Simulation summary

silica (#20) by non-SCC DFTB (tight binding) → unit cell volume (Z = 8) 333.8 Å³
Ca6Ag5 (Immm) by r²SCAN → unit cell volume 597.3 Å³, number of atoms in the cell 22
Cs3LuCl3Br3 (R3m) by PET-OMAD-S (machine-learned potential) → unit cell volume (hexagonal axes, Z = 3) 1252 Å³
Pb4SSeTe2 (#44) by GFN1-xTB (tight binding) → unit cell volume (32 atoms) 894.2 Å³
Hf3TiO8 (#47) by r²SCAN → unit cell volume 123.6 Å³, number of atoms in the cell 12
Ca6Bi3O (#36) by r2SCAN+rVV10 → unit cell volume 1319 Å³, number of formula units Z 4, volume per atom 32.98 Å³
SrRu2GeAs (I4mm) by r²SCAN → unit cell volume 192.2 Å³, number of atoms in the cell 10
Pt2AgCu3 (#123) by r²SCAN → unit cell volume (Z = 1) 82.41 Å³